First-principles data

1. Cu3Zn2Ga (Cmmm): DFT-r2SCAN energy above hull 28 meV/atom, cohesive energy 3.01 eV/atom, states at Fermi level 0.19 per eV per atom, unenhanced Sommerfeld coefficient 2.70 mJ/(mol K²), density 8.56 g/cm³
2. La$_2$CoCuGe$_4$ (Amm2): DFT-r2SCAN energy above hull 0.0 meV/atom, cohesive energy 4.67 eV/atom, states at Fermi level 0.42 per eV per atom, unenhanced Sommerfeld coefficient 7.84 mJ/(mol K²), density 7.28 g/cm³
3. Y$_2$Rh$_2$Cu$_{15}$ (R$\bar{3}$m): DFT-r2SCAN energy above hull 37 meV/atom, cohesive energy 4.24 eV/atom, states at Fermi level 0.42 per eV per atom, unenhanced Sommerfeld coefficient 18.8 mJ/(mol K²), density 8.62 g/cm³
4. FeRuAl$_2$ (P2/m): DFT-r2SCAN energy above hull 80 meV/atom, cohesive energy 5.04 eV/atom, states at Fermi level 0.35 per eV per atom, unenhanced Sommerfeld coefficient 3.32 mJ/(mol K²), density 6.72 g/cm³
5. MnAgAu$_4$Al$_2$ (R$\bar{3}$m): DFT-r2SCAN energy above hull 38 meV/atom, cohesive energy 3.65 eV/atom, states at Fermi level 0.30 per eV per atom, unenhanced Sommerfeld coefficient 5.76 mJ/(mol K²), density 12.7 g/cm³, formation energy with spin-orbit coupling -0.297 eV/atom
6. Sc$_2$MgAl (P4/mmm): DFT-r2SCAN energy above hull 20 meV/atom, cohesive energy 3.62 eV/atom, states at Fermi level 0.68 per eV per atom, unenhanced Sommerfeld coefficient 6.36 mJ/(mol K²), density 2.81 g/cm³
7. La2Ag2O5 (C2/m): DFT-r2SCAN energy above hull 63 meV/atom, cohesive energy 5.20 eV/atom, states at Fermi level 0.31 per eV per atom, unenhanced Sommerfeld coefficient 6.48 mJ/(mol K²), density 6.96 g/cm³
8. Y6CoS5 (C2/m): DFT-r2SCAN energy above hull 0.0 meV/atom, cohesive energy 5.60 eV/atom, states at Fermi level 0.32 per eV per atom, unenhanced Sommerfeld coefficient 9.1 mJ/(mol K²), density 4.80 g/cm³
9. Rh$_3$Ir$_5$ (P4/mmm): DFT-r2SCAN energy above hull 12 meV/atom, cohesive energy 6.51 eV/atom, states at Fermi level 0.99 per eV per atom, unenhanced Sommerfeld coefficient 18.72 mJ/(mol K²), density 18.79 g/cm³, formation energy with spin-orbit coupling -0.026 eV/atom
10. CrFeRh$_{14}$ (P4/mmm): DFT-r2SCAN energy above hull 14 meV/atom, cohesive energy 5.33 eV/atom, states at Fermi level 1.12 per eV per atom, unenhanced Sommerfeld coefficient 42.1 mJ/(mol K²), density 11.8 g/cm³
11. Y$_4$Pd$_3$Zn (Pmm2): DFT-r2SCAN energy above hull 2 meV/atom, cohesive energy 4.57 eV/atom, states at Fermi level 0.59 per eV per atom, unenhanced Sommerfeld coefficient 11.20 mJ/(mol K²), density 6.79 g/cm³
12. GeTeSe (Pmm2): r2SCAN+rVV10 energy above hull 71 meV/atom, cohesive energy 3.19 eV/atom, states at Fermi level 0.28 per eV per atom, unenhanced Sommerfeld coefficient 1.95 mJ/(mol K²), density 5.41 g/cm³, formation energy with spin-orbit coupling -0.103 eV/atom; vs observed: GeTeSe (α): density = 5.6 g/cm³
13. Ni$_7$Pt$_3$ (C2/m): DFT-r2SCAN energy above hull 5 meV/atom, cohesive energy 5.05 eV/atom, states at Fermi level 1.12 per eV per atom, unenhanced Sommerfeld coefficient 26.5 mJ/(mol K²), density 13.61 g/cm³, formation energy with spin-orbit coupling -0.090 eV/atom; vs observed: Pt0.3Ni0.7 (alloy, Fm-3m): formation enthalpy = -7.811 kJ/mol (298 K, solid solution, from solid Pt and Ni)
14. CsAmTe$_4$ (P4/nbm): r2SCAN+rVV10 energy above hull 9 meV/atom, cohesive energy 3.25 eV/atom, states at Fermi level 0.48 per eV per atom, unenhanced Sommerfeld coefficient 6.78 mJ/(mol K²), density 6.49 g/cm³, formation energy with spin-orbit coupling -1.012 eV/atom
15. Ba$_2$AuIn$_4$Ge$_3$ (P$\bar{4}$m2): DFT-r2SCAN energy above hull 73 meV/atom, cohesive energy 3.32 eV/atom, states at Fermi level 0.33 per eV per atom, unenhanced Sommerfeld coefficient 7.8 mJ/(mol K²), density 7.08 g/cm³, formation energy with spin-orbit coupling -0.454 eV/atom
16. La$_3$Pd$_7$Ge$_4$ (C2/m): DFT-r2SCAN energy above hull 34 meV/atom, cohesive energy 4.85 eV/atom, states at Fermi level 0.48 per eV per atom, unenhanced Sommerfeld coefficient 16.0 mJ/(mol K²), density 8.97 g/cm³
17. Zr5VFe4 (P4/mmm): DFT-r2SCAN energy above hull 96 meV/atom, cohesive energy 5.20 eV/atom, states at Fermi level 0.47 per eV per atom, unenhanced Sommerfeld coefficient 11.0 mJ/(mol K²), density 7.19 g/cm³
18. Ba$_2$MgZn$_3$In$_4$ (P$\bar{4}$m2): DFT-r2SCAN energy above hull 62 meV/atom, cohesive energy 2.37 eV/atom, states at Fermi level 0.41 per eV per atom, unenhanced Sommerfeld coefficient 9.7 mJ/(mol K²), density 6.00 g/cm³
19. Sc2Zr4Ti (R3m): DFT-r2SCAN energy above hull 75 meV/atom, cohesive energy 5.01 eV/atom, states at Fermi level 1.03 per eV per atom, unenhanced Sommerfeld coefficient 16.94 mJ/(mol K²), density 5.20 g/cm³
20. Ca2Ir2InGe3 (Cm): DFT-r2SCAN energy above hull 73 meV/atom, cohesive energy 4.66 eV/atom, states at Fermi level 0.37 per eV per atom, unenhanced Sommerfeld coefficient 7.04 mJ/(mol K²), density 8.40 g/cm³, formation energy with spin-orbit coupling -0.598 eV/atom
21. Ti4Co7Si6 (Im-3m): DFT-r2SCAN energy above hull 20 meV/atom, cohesive energy 5.35 eV/atom, states at Fermi level 0.59 per eV per atom, unenhanced Sommerfeld coefficient 23.6 mJ/(mol K²), density 6.25 g/cm³
22. Mg$_{16}$VAl$_{12}$ (R3m): DFT-r2SCAN energy above hull 59 meV/atom, cohesive energy 2.60 eV/atom, states at Fermi level 0.33 per eV per atom, unenhanced Sommerfeld coefficient 22.6 mJ/(mol K²), density 2.25 g/cm³
23. Y2Cr2Co15 (R-3m): DFT-r2SCAN energy above hull 72 meV/atom, cohesive energy 4.53 eV/atom, states at Fermi level 0.83 per eV per atom, unenhanced Sommerfeld coefficient 37.2 mJ/(mol K²), density 8.03 g/cm³
24. FeBe$_5$ (F$\bar{4}$3m): DFT-r2SCAN energy above hull 77 meV/atom, states at Fermi level 0.33 per eV per atom, unenhanced Sommerfeld coefficient 4.68 mJ/(mol K²), density 3.31 g/cm³; vs observed: FeBe5 (phase not stated): density = 3.289 g/cm³ (X-ray density)
25. YHf$_2$Ir$_3$ (P4/mmm): DFT-r2SCAN energy above hull 16 meV/atom, cohesive energy 7.34 eV/atom, states at Fermi level 0.68 per eV per atom, unenhanced Sommerfeld coefficient 9.60 mJ/(mol K²), density 15.43 g/cm³, formation energy with spin-orbit coupling -0.969 eV/atom
26. La9CSb5O4 (P4/n): r2SCAN+rVV10 energy above hull 12 meV/atom, cohesive energy 5.92 eV/atom, states at Fermi level 0.11 per eV per atom, unenhanced Sommerfeld coefficient 4.8 mJ/(mol K²), density 6.16 g/cm³, formation energy with spin-orbit coupling -2.178 eV/atom
27. AgNiTe (F-43m): DFT-r2SCAN energy above hull 111 meV/atom, cohesive energy 3.28 eV/atom, states at Fermi level 0.58 per eV per atom, unenhanced Sommerfeld coefficient 4.14 mJ/(mol K²), density 8.60 g/cm³, formation energy with spin-orbit coupling -0.012 eV/atom
28. Hf$_2$InC MAX phase (P6$_3$/mmc): DFT-r2SCAN energy above hull 0.0 meV/atom, cohesive energy 6.50 eV/atom, states at Fermi level 0.23 per eV per atom, unenhanced Sommerfeld coefficient 2.20 mJ/(mol K²), density 11.42 g/cm³, formation energy with spin-orbit coupling -0.823 eV/atom; vs observed: Sommerfeld coefficient = 3.4 mJ/(mol K²) (211 MAX phase, low-temperature heat capacity), density = 11.57 g/cm³ (theoretical density from lattice parameters)
29. Ba2MgAgZn2 (Ibam): DFT-r2SCAN energy above hull 68 meV/atom, cohesive energy 2.09 eV/atom, states at Fermi level 0.71 per eV per atom, unenhanced Sommerfeld coefficient 10.02 mJ/(mol K²), density 4.96 g/cm³
30. Ti$_2$NbZnC (P4/mmm): DFT-r2SCAN energy above hull 102 meV/atom, cohesive energy 5.42 eV/atom, states at Fermi level 0.48 per eV per atom, unenhanced Sommerfeld coefficient 5.70 mJ/(mol K²), density 6.01 g/cm³
31. Ti$_4$WRu$_3$ (P4/mmm): DFT-r2SCAN energy above hull 40 meV/atom, cohesive energy 6.31 eV/atom, states at Fermi level 0.43 per eV per atom, unenhanced Sommerfeld coefficient 8.00 mJ/(mol K²), density 9.52 g/cm³, formation energy with spin-orbit coupling -0.608 eV/atom
32. Ti$_2$MnNi$_2$Al$_5$ (P4/mbm): DFT-r2SCAN energy above hull 76 meV/atom, cohesive energy 4.46 eV/atom, states at Fermi level 0.46 per eV per atom, unenhanced Sommerfeld coefficient 10.9 mJ/(mol K²), density 4.66 g/cm³